First-principles data

Formula & Space group & Theory & Net moment [μB per formula unit] \\
\hline
K2Ga2Sb2O7 & P-3m1 & r2SCAN+rVV10 & 0.00 \\
KNaAgSeCl & Cmc21 & r2SCAN+rVV10 & 0.00 \\
Fe2Ba2O5 & No. 12 & r2SCAN+U & 0.00 \\
FeCrMgO4 & No. 15 & PBE+U & 0.00 \\
Zr2O & No. 164 & r²SCAN & 0.00 \\
BeCsPO4 & No. 62 & r²SCAN & 0.00 \\
Ga4Zn9Cu10Ni3 & No. 166 & r²SCAN & 0.00 \\
InO3H3 & No. 9 & PBEsol & 0.00 \\